Cu2HfSe2Te (C2/m) / r2SCAN + spin-orbit coupling / SOC-induced valence-band spin splitting 0.00 meV / spin-splitting coefficient α_VB 0.00 eV Å / spin-orbit-induced spin splitting in the conduction band 0.00 meV / k-linear conduction-band spin-splitting coefficient 0.00 eV Å
ordered Ba1.5Ca0.5PCl (Cm) / r2SCAN + spin-orbit coupling / SOC-induced valence-band spin splitting 0.00 meV / spin-orbit-induced spin splitting in the conduction band 0.00 meV
Ba2CuO2Cl (R-3m) / r2SCAN + spin-orbit coupling / SOC-induced valence-band spin splitting 0.00 meV / spin-splitting coefficient α_VB 0.00 eV Å / spin-orbit-induced spin splitting in the conduction band 0.00 meV / k-linear conduction-band spin-splitting coefficient 0.00 eV Å
C6H5Cl3Se (P-1) / r2SCAN + spin-orbit coupling / SOC-induced valence-band spin splitting 0.00 meV / spin-splitting coefficient α_VB 0.00 eV Å / spin-orbit-induced spin splitting in the conduction band 0.00 meV / k-linear conduction-band spin-splitting coefficient 0.00 eV Å